| formula | space group | method | result |
|---|---|---|---|
| Sr2Co(BO3)2 | C2/m, #12 | r2SCAN | cell volume (Z = 2) 250.8 Å³ |
| CaAs2 | Pnma | PBEsol | cell volume 265.0 Å³; number of atoms in the cell 12; volume per atom 22.08 Å³ |